When K$_2$BP$_2$O$_8$ (space group I$\bar{4}$2d, No. 122) is calculated with r2SCAN, the energy of formation is -2.33 eV per atom.